Calculated properties

Formula & Space group & Case & Functional & Electronic dielectric constant supplied to AMSET \\
\hline
rhombohedral GaLaSe2 & R-3m, No. 166 & temperature: 600, bands: hse06, carriers: holes, doping: 19 & perturbation theory (r2SCAN) & 8.0 \\
tetragonal HfMgLi2S4 & I-4m2, No. 119 & - & perturbation theory (r2SCAN) & 6.5 \\